Computed values

Formula & Space group & Theory & Result \\
\hline
ScNi5 & F-43m & r²SCAN-L & unit cell volume 294.1 Å³; number of atoms in the cell 24 \\
Sc2AgSi2 & P4/mbm & PET-OMAD-S (machine-learned potential) & unit cell volume (Z = 2) 172.2 Å³ \\
hexagonal titanium diboride & - & r2SCAN & unit cell volume (Z = 1) 25.60 Å³ \\
SrMg & C2/m & r2SCAN & unit cell volume (Z = 4) 295.9 Å³ \\
Hf2Rh6C & Fm-3m & PET-OMAD-S (machine-learned potential) & unit cell volume 498.5 Å³; number of atoms in the cell 36 \\
Cu5NiSn2 & I4/mmm & r2SCAN & unit cell volume 219.3 Å³; number of formula units Z 2 \\
GeSi7 & R3m & r2SCAN & unit cell volume (hexagonal axes) 489.7 Å³; number of atoms in the cell 24 \\
Na2Sb2STe2Se & P1 & r²SCAN+SOC & unit cell volume (8 atoms) 247.4 Å³ \\
La2C & R-3m & optB86b-vdW & unit cell volume (hexagonal axes, Z = 3) 241.9 Å³ \\
Mg5ZnO6 & P-4m2 & PBEsol & unit cell volume (12 atoms) 174.3 Å³ \\
rutile SnO2 & P42/mnm & r2SCAN & unit cell volume (Z = 2) 72.52 Å³ \\
Ni5Al & P2/m & r2SCAN & unit cell volume (Z = 2) 130.9 Å³; volume per atom 10.91 Å³ \\